{"compound": "amorphous Ge30Te70", "method": "a learned potential", "density (d) [g/cm3]": 5.301, "total atom concentration [atoms/nm³]": 28.730, "average coordination number": 2.718}
{"compound": "NbRhGe", "space_group": "No. 62", "method": "r2SCAN+rVV10", "crystal density [g/cm3]": 9.74, "formation energy with respect to competing phases [meV per atom]": -111, "cohesive energy [eV per atom]": 6.24, "density of states at the Fermi level [per eV per atom]": 0.19}
{"compound": "non-crystalline Ni0.56Y0.36Si0.08", "method": "r²SCAN", "remark": "a learned potential made the glass", "mass per unit volume [g/cm3]": 6.398, "energy of formation from the elements [eV per atom]": -0.375}
{"compound": "C4H4N2", "space_group": "No. 14", "method": "r2SCAN+rVV10", "crystal density [g/cm3]": 1.40}